DFT results

Q: What does LAK give for VW2AlC2 [P63/mmc] (remark: doubtful: it includes the strain energy of another functional's geometry)?
A: The E_form is -0.18 eV atom⁻¹.

Task: estimate the r²SCAN+rVV10 result for C7H11Cl4N2Sb [C2/c].
Answer: electron mass parallel to the c-axis 2.9 m0, me* (⊥ bc) 20 m0 and conduction-band effective mass along b 27 m0